{"compound": "InAl4P4As", "space_group": "R3m", "method": "DFT (PBEsol)", "lowest zone-center optical phonon frequency (negative if imaginary) [cm^-1]": 48.05, "mean clamped-ion dielectric constant": 8.979, "isotropic average of the lattice thermal conductivity tensor at room temperature [W m-1 K-1]": 30.33, "κL (⊥ c, 300 K) [W m-1 K-1]": 38.41, "Tr(κL)/3 at room temperature with zero isotopic mass variance [W m-1 K-1]": 30.37, "zero-frequency electronic refractive index (directional average)": 2.997}
{"compound": "Hf2TaN3", "space_group": "#12", "method": "vdW-DF3-opt2", "computed Eg [eV]": 0.0}
{"compound": "VRuIr2", "space_group": "#40", "method": "r2SCAN meta-GGA", "400–700 nm absorption cross section per volume of a sphere in water in the small-particle limit [μm²/μm³]": 5.1, "700–1350 nm absorption cross section per volume of a sphere in water in the small-particle limit [μm²/μm³]": 2.7}
{"compound": "TiIr3(110) on top of CdF2(110)", "method": "r²SCAN+rVV10 with HSE06 band edges", "remark": "this method failed a lab check: a barrier's change between two metals on one substrate", "ΦBn [eV]": 1.53, "ΦBp [eV]": 3.69}